Simulation summary

Task: estimate the PET-OMat-S (machine-learned potential) result for Al2STe2 [Imm2].
Answer: cell volume 304.7 Å³, number of atoms in the cell 10 and volume per atom 30.47 Å³

Q: What does DFT (r2SCAN) give for rhombohedral Na3Li3MgCl8 [R-3m, No. 166]?
A: The unit-cell volume (hexagonal axes, Z = 3) is 921.1 Å³.

Q: What does SevenNet-0 (machine-learned potential) give for tetragonal Lu2ZnSi [P4/mmm, No. 123]?
A: The volume of the conventional unit cell (4 atoms) is 80.77 Å³ and the volume per atom is 20.19 Å³.

Task: estimate the TPSS result for trigonal Rb2PtC2 [P-3m1, No. 164].
Answer: unit cell volume (5 atoms) 135.5 Å³

Task: estimate the r2SCAN+D3(BJ) result for monoclinic RbNaMgO2 [C2/c, No. 15].
Answer: unit cell volume 310.2 Å³, number of atoms in the cell 20 and volume per atom 15.51 Å³

Q: What does DFT (r2SCAN) give for LiAuTe2 [P3m1]?
A: The unit cell volume (4 atoms) is 115.8 Å³.

Q: What does hybrid DFT (HSE06) give for Zr2TaC3 [P-3m1]?
A: The cell volume V is 73.10 Å³, the number of formula units Z is 1 and the volume per atom is 12.18 Å³.

Task: estimate the revTPSS result for tetragonal MnFePtNi [P4mm, No. 99].
Answer: conventional cell volume (Z = 1) 50.49 Å³ and volume per atom 12.62 Å³

Q: What does SevenNet-0 (machine-learned potential) give for triclinic CrAu8Ag2 [P-1, No. 2] (remark: not the ground state)?
A: The cell volume is 196.7 Å³ and the number of formula units Z is 1.

Q: What does r2SCAN+U give for CrIrO4 [Cmmm]?
A: The cell volume V (12 atoms) is 122.5 Å³.

Task: estimate the r2SCAN+rVV10 result for monoclinic LaHfSbO5 [C2/m, No. 12].
Answer: cell volume (32 atoms) 457.9 Å³ and volume per atom 14.31 Å³

Q: What does MACE-MPA-0 (machine-learned potential) give for tetragonal Co2Ni2GeSi [P4mm, No. 99]?
A: The volume of the conventional unit cell is 70.17 Å³ and the number of atoms in the cell is 6.

Q: What does PET-OMat-S (machine-learned potential) give for tetragonal MnRh2Al3 [P4/mmm, No. 123]?
A: The unit cell volume (6 atoms) is 79.90 Å³ and the volume per atom is 13.32 Å³.

Q: What does DFT-LDA give for rhombohedral Pb3HgSnS5 [R3m, No. 160]?
A: The unit cell volume (hexagonal axes) is 697.5 Å³, the number of atoms in the cell is 30 and the volume per atom is 23.25 Å³.

Q: What does DFT (r2SCAN) give for trigonal Ti5Ru4 [P-3m1, No. 164]?
A: The cell volume V (Z = 1) is 132.2 Å³.

Q: What does MS-B86bl give for tetragonal Mg2AgInSe4 [I-42m, No. 121]?
A: The volume of the conventional unit cell (16 atoms) is 444.6 Å³.

Task: estimate the MACE-MPA-0 (machine-learned potential) result for Mg2Hg2S2SeTe [Cm].
Answer: unit cell volume 459.6 Å³ and number of formula units Z 2

Task: estimate the PET-OMAD-S (machine-learned potential) result for tetragonal InGa2Sb3 [I-4m2, No. 119].
Answer: conventional cell volume 365.7 Å³ and number of formula units Z 2

Task: estimate the r2SCAN+D3(BJ)-ATM result for tetragonal TaAs [I41md, No. 109].
Answer: unit-cell volume (Z = 4) 137.6 Å³

Task: estimate the DFT (PBEsol) result for BeHgCd2S4 [R3m].
Answer: unit cell volume (hexagonal axes) 529.7 Å³ and number of formula units Z 3

Task: estimate the DFT (PBE) result for orthorhombic HfZr2Ni3Al3 [Amm2, No. 38].
Answer: conventional cell volume (18 atoms) 287.3 Å³ and volume per atom 15.96 Å³

Task: estimate the r2SCAN+rVV10 result for scheelite-type AgIO4.
Answer: cell volume V (Z = 4) 331.4 Å³ and volume per atom 13.81 Å³

Q: What does non-SCC DFTB (tight binding) give for hexagonal SiC [P63/mmc, No. 194]?
A: The cell volume V is 46.02 Å³ and the number of formula units Z is 2.

Q: What does r2SCAN+rVV10 give for triclinic CsKSiOSe2 [P-1, No. 2]?
A: The cell volume V (Z = 2) is 349.2 Å³.

Q: What does AM05 give for cubic Pt4Al3GaGe4 [P-43m, No. 215]?
A: The unit cell volume is 208.1 Å³ and the number of atoms in the cell is 12.

Q: What does DFT (r2SCAN) give for rhombohedral ScPt2In [R-3m, No. 166]?
A: The conventional cell volume (hexagonal axes) is 426.2 Å³ and the number of atoms in the cell is 24.

Q: What does hybrid DFT (HSE06) give for triclinic KGdCuWO6 [P1, No. 1]?
A: The unit-cell volume is 247.6 Å³ and the number of formula units Z is 2.

Q: What does DFT (r2SCAN) give for orthorhombic TaTiRu2 [Pmma, No. 51]?
A: The volume of the unit cell (Z = 2) is 123.1 Å³.

Task: estimate the PET-OMAD-S (machine-learned potential) result for B1 AlP.
Answer: volume of the conventional unit cell 127.0 Å³ and number of formula units Z 4

Q: What does hybrid DFT (HSE06) give for orthorhombic PtNiGeSi [Pmc21, No. 26]?
A: The unit cell volume is 112.6 Å³, the number of atoms in the cell is 8 and the volume per atom is 14.07 Å³.

Q: What does DFT (r2SCAN) give for Zr14Nb2Fe3 [P6/mmm]?
A: The cell volume V is 392.5 Å³ and the number of formula units Z is 1.

Task: estimate the DFT (PBE) result for orthorhombic Ta4Ni4OsB2 [Cmmm, No. 65].
Answer: conventional cell volume 278.3 Å³, number of atoms in the cell 22 and volume per atom 12.65 Å³